{"formula": "Ba₂Rh₃In", "sg": "R-3m", "xc": "r²SCAN", "conventional cell volume (hexagonal axes, Z = 3) [Å³]": 396.0, "volume per atom [Å³]": 22.00}
{"formula": "Al₃BN₄", "sg": "R3m", "xc": "CHGNet 0.3.0 (machine-learned potential)", "unit cell volume (hexagonal axes, Z = 3) [Å³]": 225.8}
{"formula": "ZrMo2N3", "sg": "P4/nmm", "xc": "mBEEF", "unit cell volume [Å³]": 126.8, "number of formula units Z": 2}
{"formula": "NaCu₂VTe₄", "sg": "P-42m", "xc": "MACE-MPA-0 (machine-learned potential)", "volume of the conventional unit cell (Z = 1) [Å³]": 274.2}
{"formula": "W₂MoSi₆", "sg": "C222", "xc": "PBE", "unit-cell volume [Å³]": 244.6, "number of atoms in the cell": 18}
{"formula": "HfRhAl₅", "sg": "P4/mmm", "xc": "r²SCAN", "unit-cell volume (Z = 1) [Å³]": 116.5}
{"formula": "CdSiNSb", "sg": "P3m1", "xc": "PBE", "unit cell volume [Å³]": 87.04, "number of atoms in the cell": 4}
{"formula": "HgZnTe2", "sg": "P3m1", "xc": "Stillinger-Weber (force field)", "volume of the conventional unit cell [Å³]": 123.5, "number of atoms in the cell": 4, "volume per atom [Å³]": 30.88}
{"formula": "Pt7Sb", "sg": "Fm-3m", "xc": "vdW-DF2", "volume of the unit cell [Å³]": 587.8, "number of atoms in the cell": 32}
{"formula": "rock-salt SnTe", "sg": "Fm-3m", "xc": "PBEsol", "unit cell volume [Å³]": 248.9, "number of atoms in the cell": 8}
{"formula": "CeCo₂Be₂", "sg": "I4/mmm", "xc": "PBE", "cell volume V [Å³]": 132.9, "number of formula units Z": 2}
{"formula": "SnMoSe4", "sg": "C2/m", "xc": "rev-vdW-DF2", "volume of the unit cell (Z = 2) [Å³]": 292.4, "volume per atom [Å³]": 24.37}
{"formula": "PbAlS₂F", "sg": "P4/mmm", "xc": "PBE+D3", "unit-cell volume (5 atoms) [Å³]": 88.91, "volume per atom [Å³]": 17.78}
{"formula": "PbBiFeSe₄", "sg": "Imm2", "xc": "r²SCAN", "unit-cell volume [Å³]": 379.1, "number of formula units Z": 2}
{"formula": "CdMg3O4", "sg": "Cm", "xc": "PET-OMat-S (machine-learned potential)", "unit cell volume [Å³]": 426.5, "number of atoms in the cell": 32}
{"formula": "RbAgO", "sg": "I4/mmm", "xc": "r²SCAN", "unit-cell volume [Å³]": 585.8, "number of atoms in the cell": 24}
{"formula": "Ca7Pd8GeTe8O48", "sg": "P3", "xc": "r²SCAN", "unit cell volume (Z = 1) [Å³]": 928.1, "volume per atom [Å³]": 12.89}
{"formula": "AgCu₂Sn", "sg": "P-6m2", "xc": "PBEsol", "unit cell volume [Å³]": 69.35, "number of formula units Z": 1}
{"formula": "MoW₃O₁₂", "sg": "Pm", "xc": "PET-OMAD-S (machine-learned potential)", "conventional cell volume [Å³]": 223.2, "number of formula units Z": 1, "volume per atom [Å³]": 13.95}
{"formula": "BaZrN2", "sg": "P4/nmm", "xc": "PBEsol", "remark": "doubtful: two programs disagree under PBEsol", "conventional cell volume (Z = 2) [Å³]": 142.4}
{"formula": "Sc₂Mg₃Ag₂", "sg": "C2/m", "xc": "r²SCAN", "volume of the unit cell [Å³]": 302.0, "number of formula units Z": 2, "volume per atom [Å³]": 21.57}
{"formula": "Fe₃PdPt₂", "sg": "Imma", "xc": "r²SCAN", "volume of the conventional unit cell (Z = 4) [Å³]": 331.9, "volume per atom [Å³]": 13.83}
{"formula": "CsPt₂CuSi", "sg": "I4mm", "xc": "r²SCAN", "unit cell volume (Z = 2) [Å³]": 243.7, "volume per atom [Å³]": 24.37}
{"formula": "KAuSn", "sg": "P6₃/mmc", "xc": "r²SCAN", "unit-cell volume (6 atoms) [Å³]": 194.1, "volume per atom [Å³]": 32.35}
{"formula": "NbGa3", "sg": "I4/mmm", "xc": "r²SCAN", "cell volume [Å³]": 125.4, "number of atoms in the cell": 8, "volume per atom [Å³]": 15.67}
{"formula": "Ge2Si5C", "sg": "Amm2", "xc": "PBEsol", "cell volume [Å³]": 288.3, "number of atoms in the cell": 16}
{"formula": "PbAs₂Nb₂O₉", "sg": "I4/mmm", "xc": "PBE+D3(BJ)", "conventional cell volume [Å³]": 349.7, "number of atoms in the cell": 28}
{"formula": "Ac₂SeSBr₂", "sg": "P-4m2", "xc": "r²SCAN", "unit cell volume (6 atoms) [Å³]": 200.0, "volume per atom [Å³]": 33.34}
{"formula": "Zn₂Ni₉O₁₃", "sg": "C2/m", "xc": "r²SCAN", "unit cell volume [Å³]": 438.7, "number of formula units Z": 2}
{"formula": "WAsI", "sg": "P-6m2", "xc": "LDA", "unit cell volume (6 atoms) [Å³]": 122.4}
{"formula": "Zn₂In₃AlO₈", "sg": "R-3m", "xc": "PET-OMAD-S (machine-learned potential)", "volume of the unit cell (hexagonal axes) [Å³]": 500.2, "number of formula units Z": 3}
{"formula": "NpSI", "sg": "Pmmn", "xc": "r2SCAN+rVV10", "volume of the unit cell [Å³]": 217.5, "number of atoms in the cell": 6, "volume per atom [Å³]": 36.25}